Calculated properties

rhombohedral Ru2Sb3 (R-3c); PBEsol+DMFT; γ 8.655 mJ/(mol K²)
cubic La3MgC (Pm-3m); r2SCAN meta-GGA; ΔE_hull 53 meV atom⁻¹; cohesive energy 4.35 eV atom⁻¹; density of states at the Fermi energy 1.33 per eV per atom; Sommerfeld constant without mass enhancement 15.70 mJ/(mol K²); D_calc 5.04 g/cm3
MgNi2 (P63/mmc); r2SCAN meta-GGA; ΔE_hull 0.0 meV atom⁻¹; cohesive energy 3.84 eV atom⁻¹; density of states at the Fermi energy 1.05 per eV per atom; Sommerfeld constant without mass enhancement 7.41 mJ/(mol K²); D_calc 6.11 g/cm3
hexagonal Ti6In2P (P-62m); r2SCAN meta-GGA; ΔE_hull 21 meV atom⁻¹; cohesive energy 4.56 eV atom⁻¹; density of states at the Fermi energy 0.60 per eV per atom; Sommerfeld constant without mass enhancement 12.78 mJ/(mol K²); D_calc 5.73 g/cm3
Mg3Pt2 (Immm); r2SCAN meta-GGA; ΔE_hull 24 meV atom⁻¹; cohesive energy 4.09 eV atom⁻¹; density of states at the Fermi energy 0.31 per eV per atom; Sommerfeld constant without mass enhancement 3.60 mJ/(mol K²); D_calc 8.69 g/cm3; formation energy per atom including spin-orbit coupling -0.770 eV atom⁻¹
tetragonal SrAg2Zn2 (P4/nmm); r2SCAN meta-GGA; ΔE_hull 41 meV atom⁻¹; cohesive energy 2.30 eV atom⁻¹; density of states at the Fermi energy 0.47 per eV per atom; Sommerfeld constant without mass enhancement 5.50 mJ/(mol K²); D_calc 6.64 g/cm3
monoclinic FeGa7Al24N32 (Cm), element: Fe; harmonic phonons (r2SCAN, with PBEsol+U's Born charges); band-edge frequency ratio f_upper/f_lower of the first phononic bandgap calculated with r2SCAN (1 if no gap exists) 1; r2SCAN zero-point vibrational energy 93.3 meV atom⁻¹; lattice vibrational entropy (r2SCAN, T = 298 K) 730 J/(mol K); CV(298 K) from r2SCAN harmonic phonons 998 J/(mol K); Fe phonon band center from r2SCAN 265 cm^-1; ⟨F⟩_Fe (r²SCAN) 290 N/m
amorphous Zr67Cu28Al5; r2SCAN meta-GGA (remark: a learned potential made the glass); S_vib(300 K) 4.56 k_B per atom; zero-point energy 26.4 meV atom⁻¹
cubic ordered In0.875Al0.125As (F-43m); r2SCAN+rVV10; phonon entropy at 50 K 11.4 J/(mol K); phonon entropy at 100 K 28.6 J/(mol K); phonon entropy at 200 K 55.6 J/(mol K); phonon entropy at 298 K 73.8 J/(mol K); phonon entropy at 600 K 107.6 J/(mol K); phonon entropy at 1000 K 132.8 J/(mol K)
hexagonal ordered ScSb0.5P0.5 (P6_3/mmc); r2SCAN meta-GGA; ΔE_hull 23 meV atom⁻¹; cohesive energy 4.88 eV atom⁻¹; density of states at the Fermi energy 0.23 per eV per atom; Sommerfeld constant without mass enhancement 1.10 mJ/(mol K²); D_calc 4.58 g/cm3; formation energy per atom including spin-orbit coupling -1.384 eV atom⁻¹
trigonal V2Mo7 (P-3m1); r2SCAN meta-GGA; ΔE_hull 0.0 meV atom⁻¹; cohesive energy 5.52 eV atom⁻¹; density of states at the Fermi energy 0.51 per eV per atom; Sommerfeld constant without mass enhancement 10.80 mJ/(mol K²); D_calc 9.47 g/cm3
tetragonal Sr2Zn3In5 (P-4m2); r2SCAN meta-GGA; ΔE_hull 52 meV atom⁻¹; cohesive energy 2.37 eV atom⁻¹; density of states at the Fermi energy 0.31 per eV per atom; Sommerfeld constant without mass enhancement 7.4 mJ/(mol K²); D_calc 6.26 g/cm3
monoclinic LaRh2As2 (C2/m); r2SCAN meta-GGA; ΔE_hull 60 meV atom⁻¹; cohesive energy 5.12 eV atom⁻¹; density of states at the Fermi energy 0.43 per eV per atom; Sommerfeld constant without mass enhancement 5.05 mJ/(mol K²); D_calc 8.47 g/cm3
FeCo2Ge4 (C2/m), +0.8% biaxial strain in the (001) plane; PBEsol+DMFT; γ 24.640 mJ/(mol K²)
orthorhombic MoPt (Pmma); PBEsol+DMFT; γ 4.242 mJ/(mol K²)
monoclinic Ca5GaBi6 (C2/m); r2SCAN+rVV10; ΔE_hull 105 meV atom⁻¹; cohesive energy 3.15 eV atom⁻¹; density of states at the Fermi energy 0.43 per eV per atom; Sommerfeld constant without mass enhancement 12.2 mJ/(mol K²); D_calc 7.19 g/cm3; formation energy per atom including spin-orbit coupling -0.692 eV atom⁻¹
tetragonal Sr2Rh4GaSn3 (P-4m2); r2SCAN meta-GGA; ΔE_hull 21 meV atom⁻¹; cohesive energy 4.48 eV atom⁻¹; density of states at the Fermi energy 0.49 per eV per atom; Sommerfeld constant without mass enhancement 11.5 mJ/(mol K²); D_calc 7.84 g/cm3; formation energy per atom including spin-orbit coupling -0.679 eV atom⁻¹
rock salt BaO (Fm-3m); PBEsol, harmonic; PBEsol first phonon gap edge ratio (upper/lower, 1 if gapless) 1; PBEsol zero-point energy 28.5 meV atom⁻¹; harmonic lattice entropy at 298 K from PBEsol phonons 74.2 J/(mol K) [experimental value: standard entropy 70.29 J/(mol K) (298 K)]
Pt2RhGe (Fmmm); r2SCAN meta-GGA; ΔE_hull 36 meV atom⁻¹; cohesive energy 5.51 eV atom⁻¹; density of states at the Fermi energy 0.86 per eV per atom; Sommerfeld constant without mass enhancement 8.12 mJ/(mol K²); D_calc 15.9 g/cm3; formation energy per atom including spin-orbit coupling -0.324 eV atom⁻¹
rhombohedral NbS2 (R-3m), under an applied pressure of 1 GPa; PBEsol+DMFT; γ 4.998 mJ/(mol K²) [experimental value: NbS2 (phase not stated) at ambient pressure: Sommerfeld coefficient 10.71 mJ/(mol K²)]
hexagonal Sc2BiSe (P6_3/mmc), temperature: 300; PET-OMAD, anharmonic (SCPH), at 300 K, on a structure that the potential relaxed and DFT didn't; equilibrium volume at room temperature (SCPH, MLIP) 22.94 Å³/atom; S_vib (300 K, SCPH, MLIP) 143.6 J/(mol K)
orthorhombic AgCrUS4 (Imma); r2SCAN meta-GGA; ΔE_hull 27 meV atom⁻¹; cohesive energy 4.56 eV atom⁻¹; density of states at the Fermi energy 0.06 per eV per atom; Sommerfeld constant without mass enhancement 0.91 mJ/(mol K²); D_calc 5.71 g/cm3; formation energy per atom including spin-orbit coupling -1.180 eV atom⁻¹
rhombohedral Mg2IrZn3 (R-3m); r2SCAN meta-GGA; ΔE_hull 0.0 meV atom⁻¹; cohesive energy 2.88 eV atom⁻¹; density of states at the Fermi energy 0.34 per eV per atom; Sommerfeld constant without mass enhancement 4.86 mJ/(mol K²); D_calc 7.74 g/cm3; formation energy per atom including spin-orbit coupling -0.381 eV atom⁻¹
orthorhombic Ag3Al (Imm2); r2SCAN meta-GGA; ΔE_hull 25 meV atom⁻¹; cohesive energy 3.09 eV atom⁻¹; density of states at the Fermi energy 0.26 per eV per atom; Sommerfeld constant without mass enhancement 2.44 mJ/(mol K²); D_calc 8.73 g/cm3 [experimental value: Ag3Al (Mn type (cP20), P4332): density 8.7 g/cm³]